{"compound": "rock-salt zinc telluride", "space_group": "Fm-3m", "method": "GGA-PBEsol", "volume of the conventional unit cell [Å³]": 181.4, "number of atoms in the cell": 8}
{"compound": "ZnHg2MgTe4", "space_group": "R3m", "method": "PET-OMAD-S (machine-learned potential)", "volume of the unit cell (hexagonal axes) [Å³]": 782.5, "number of formula units Z": 3}